| Crystal | Space group | System | Theory | Result |
|---|---|---|---|---|
| magnesium cadmium selenide (MgCd2Se3) | I-4m2 | - | r²SCAN | cell volume per atom 28.0 Å³ per atom |
| skutterudite CeRu4P12 | - | at 6 GPa | r²SCAN | lowest zone-center optical phonon frequency (negative if imaginary) 92.10 cm^-1 |